Calculated properties

r2SCAN+U+rVV10 run on Br9Cs3Fe2 in #194 finished: CV at 50 K = 202 J/(mol K), CV at 100 K = 287 J/(mol K), CV at 200 K = 330 J/(mol K), CV at 298 K = 340 J/(mol K), CV at 600 K = 347 J/(mol K), CV at 1000 K = 349 J/(mol K)
r2SCAN+U run on Cr2NiO6Ti in #146 finished: CV at 50 K = 10 J/(mol K), CV at 100 K = 52 J/(mol K), CV at 200 K = 135 J/(mol K), CV at 298 K = 182 J/(mol K), CV at 600 K = 229 J/(mol K), CV at 1000 K = 242 J/(mol K)
r2SCAN+rVV10 run on Ag2MgSiTe4 in #121 finished: CV at 50 K = 91.2 J/(mol K), CV at 100 K = 142.4 J/(mol K), CV at 200 K = 178.4 J/(mol K), CV at 298 K = 189.6 J/(mol K), CV at 600 K = 196.8 J/(mol K), CV at 1000 K = 198.4 J/(mol K)
r2SCAN run on Ag2BeS4Si in #82 finished: CV at 50 K = 51.2 J/(mol K), CV at 100 K = 93.6 J/(mol K), CV at 200 K = 145.6 J/(mol K), CV at 298 K = 169.6 J/(mol K), CV at 600 K = 191.2 J/(mol K), CV at 1000 K = 196.0 J/(mol K)
r2SCAN run on Be2N2Sr in #140 finished: CV at 50 K = 11.0 J/(mol K), CV at 100 K = 30.5 J/(mol K), CV at 200 K = 57.0 J/(mol K), CV at 298 K = 77.5 J/(mol K), CV at 600 K = 107.0 J/(mol K), CV at 1000 K = 117.5 J/(mol K)
r2SCAN+rVV10 run on Hf(SO4)2·4H2O in #70 finished: CV at 50 K = 46 J/(mol K), CV at 100 K = 115 J/(mol K), CV at 200 K = 221 J/(mol K), CV at 298 K = 299 J/(mol K), CV at 600 K = 419 J/(mol K), CV at 1000 K = 481 J/(mol K)
r2SCAN+U run on calcite-type CCoO3 finished: CV at 50 K = 7.5 J/(mol K), CV at 100 K = 30.5 J/(mol K), CV at 200 K = 60.0 J/(mol K), CV at 298 K = 76.5 J/(mol K), CV at 600 K = 102.5 J/(mol K), CV at 1000 K = 115.0 J/(mol K); vs expt.: heat capacity = 80.1 J/(mol K) (298 K)
r2SCAN+rVV10 run on As2BaZn2 in #70 finished: CV at 50 K = 52.0 J/(mol K), CV at 100 K = 92.5 J/(mol K), CV at 200 K = 114.5 J/(mol K), CV at 298 K = 120.0 J/(mol K), CV at 600 K = 123.5 J/(mol K), CV at 1000 K = 124.5 J/(mol K)
r2SCAN+rVV10 run on AuO3Se in #2 finished: CV at 50 K = 26.5 J/(mol K), CV at 100 K = 48.5 J/(mol K), CV at 200 K = 77.5 J/(mol K), CV at 298 K = 95.0 J/(mol K), CV at 600 K = 115.0 J/(mol K), CV at 1000 K = 121.0 J/(mol K)
r2SCAN run on O3SbSm3 in #12 finished: CV at 50 K = 47.6 J/(mol K), CV at 100 K = 91.7 J/(mol K), CV at 200 K = 135.1 J/(mol K), CV at 298 K = 153.3 J/(mol K), CV at 600 K = 168.7 J/(mol K), CV at 1000 K = 172.2 J/(mol K)
r2SCAN run on KZn2(BO3)Cl2 in R32 finished: CV at 50 K = 58.5 J/(mol K), CV at 100 K = 107.1 J/(mol K), CV at 200 K = 151.2 J/(mol K), CV at 298 K = 172.8 J/(mol K), CV at 600 K = 203.4 J/(mol K), CV at 1000 K = 216.0 J/(mol K)
r2SCAN run on LiO8Ta3 in #15 finished: CV at 50 K = 32 J/(mol K), CV at 100 K = 89 J/(mol K), CV at 200 K = 176 J/(mol K), CV at 298 K = 223 J/(mol K), CV at 600 K = 275 J/(mol K), CV at 1000 K = 290 J/(mol K)
r2SCAN+rVV10 run on BaTe2F10 in C2/c finished: CV at 50 K = 79 J/(mol K), CV at 100 K = 153 J/(mol K), CV at 200 K = 239 J/(mol K), CV at 298 K = 277 J/(mol K), CV at 600 K = 311 J/(mol K), CV at 1000 K = 318 J/(mol K)
r2SCAN run on La2O2(O2) in C2/m finished: CV at 50 K = 21.6 J/(mol K), CV at 100 K = 60.6 J/(mol K), CV at 200 K = 106.8 J/(mol K), CV at 298 K = 124.8 J/(mol K), CV at 600 K = 142.2 J/(mol K), CV at 1000 K = 147.0 J/(mol K)
r2SCAN run on La2MgO6Ru in #148 finished: CV at 50 K = 37 J/(mol K), CV at 100 K = 89 J/(mol K), CV at 200 K = 163 J/(mol K), CV at 298 K = 200 J/(mol K), CV at 600 K = 235 J/(mol K), CV at 1000 K = 244 J/(mol K)
r2SCAN run on AlS4ScZn in #74 finished: CV at 50 K = 27.3 J/(mol K), CV at 100 K = 78.4 J/(mol K), CV at 200 K = 135.8 J/(mol K), CV at 298 K = 154.7 J/(mol K), CV at 600 K = 169.4 J/(mol K), CV at 1000 K = 172.9 J/(mol K)
r2SCAN run on BaCuO5Pr2 in #127 finished: CV at 50 K = 42.3 J/(mol K), CV at 100 K = 100.8 J/(mol K), CV at 200 K = 164.7 J/(mol K), CV at 298 K = 190.8 J/(mol K), CV at 600 K = 215.1 J/(mol K), CV at 1000 K = 220.5 J/(mol K)
r2SCAN+rVV10 run on AuKS in #63 finished: CV at 50 K = 34.8 J/(mol K), CV at 100 K = 52.8 J/(mol K), CV at 200 K = 66.3 J/(mol K), CV at 298 K = 70.5 J/(mol K), CV at 600 K = 73.8 J/(mol K), CV at 1000 K = 74.4 J/(mol K)
r2SCAN run on Li2CuW2O8 in P-1 finished: CV at 50 K = 34 J/(mol K), CV at 100 K = 91 J/(mol K), CV at 200 K = 186 J/(mol K), CV at 298 K = 238 J/(mol K), CV at 600 K = 296 J/(mol K), CV at 1000 K = 313 J/(mol K)
r2SCAN+rVV10 run on AsGeSe in #52 finished: CV at 50 K = 24.9 J/(mol K), CV at 100 K = 46.8 J/(mol K), CV at 200 K = 64.8 J/(mol K), CV at 298 K = 69.9 J/(mol K), CV at 600 K = 73.5 J/(mol K), CV at 1000 K = 74.4 J/(mol K)
r2SCAN run on ordered Ba0.25Sr0.75O in #65 finished: CV at 50 K = 11.4 J/(mol K), CV at 100 K = 27.2 J/(mol K), CV at 200 K = 41.0 J/(mol K), CV at 298 K = 45.4 J/(mol K), CV at 600 K = 48.6 J/(mol K), CV at 1000 K = 49.4 J/(mol K)
r2SCAN run on Al3Ru2 in #139 finished: CV at 50 K = 13.0 J/(mol K), CV at 100 K = 48.5 J/(mol K), CV at 200 K = 92.5 J/(mol K), CV at 298 K = 108.0 J/(mol K), CV at 600 K = 120.5 J/(mol K), CV at 1000 K = 123.0 J/(mol K)
r2SCAN run on AgSTl in #62 finished: CV at 50 K = 45.9 J/(mol K), CV at 100 K = 60.6 J/(mol K), CV at 200 K = 69.9 J/(mol K), CV at 298 K = 72.6 J/(mol K), CV at 600 K = 74.1 J/(mol K), CV at 1000 K = 74.7 J/(mol K)
r2SCAN run on In2Ge2O7 in Fd-3m finished: CV at 50 K = 31 J/(mol K), CV at 100 K = 79 J/(mol K), CV at 200 K = 157 J/(mol K), CV at 298 K = 202 J/(mol K), CV at 600 K = 251 J/(mol K), CV at 1000 K = 265 J/(mol K)
r2SCAN+rVV10 run on Ag2AlMnTe4 in #82 finished: CV at 50 K = 95.2 J/(mol K), CV at 100 K = 148.8 J/(mol K), CV at 200 K = 182.4 J/(mol K), CV at 298 K = 191.2 J/(mol K), CV at 600 K = 197.6 J/(mol K), CV at 1000 K = 198.4 J/(mol K)
r2SCAN run on Ba5O9Rh2 in #150 finished: CV at 50 K = 91 J/(mol K), CV at 100 K = 182 J/(mol K), CV at 200 K = 294 J/(mol K), CV at 298 K = 342 J/(mol K), CV at 600 K = 382 J/(mol K), CV at 1000 K = 394 J/(mol K)
r2SCAN+rVV10 run on Se2TlY in #166 finished: CV at 50 K = 49.6 J/(mol K), CV at 100 K = 79.2 J/(mol K), CV at 200 K = 93.6 J/(mol K), CV at 298 K = 96.8 J/(mol K), CV at 600 K = 99.2 J/(mol K), CV at 1000 K = 99.6 J/(mol K)
r2SCAN+U run on NiWO4 in C2/m finished: CV at 50 K = 15.6 J/(mol K), CV at 100 K = 46.8 J/(mol K), CV at 200 K = 88.8 J/(mol K), CV at 298 K = 110.4 J/(mol K), CV at 600 K = 136.2 J/(mol K), CV at 1000 K = 144.0 J/(mol K); vs expt.: NiWO4 (P2/c): heat capacity = 29.1 cal/(mol K)
r2SCAN run on barite-type BaBeF4 finished: CV at 50 K = 32.4 J/(mol K), CV at 100 K = 65.4 J/(mol K), CV at 200 K = 99.6 J/(mol K), CV at 298 K = 117.6 J/(mol K), CV at 600 K = 138.6 J/(mol K), CV at 1000 K = 145.2 J/(mol K)
r2SCAN run on Li5Sn2 in #166 finished: CV at 50 K = 37.8 J/(mol K), CV at 100 K = 82.6 J/(mol K), CV at 200 K = 136.5 J/(mol K), CV at 298 K = 155.4 J/(mol K), CV at 600 K = 169.4 J/(mol K), CV at 1000 K = 172.9 J/(mol K)
r2SCAN run on Ca4Ag3F12 in Im-3 finished: CV at 50 K = 131 J/(mol K), CV at 100 K = 256 J/(mol K), CV at 200 K = 384 J/(mol K), CV at 298 K = 428 J/(mol K), CV at 600 K = 462 J/(mol K), CV at 1000 K = 469 J/(mol K)
r2SCAN+rVV10 run on BiLaS3 in #11 finished: CV at 50 K = 40.5 J/(mol K), CV at 100 K = 81.0 J/(mol K), CV at 200 K = 110.0 J/(mol K), CV at 298 K = 117.5 J/(mol K), CV at 600 K = 123.0 J/(mol K), CV at 1000 K = 124.0 J/(mol K)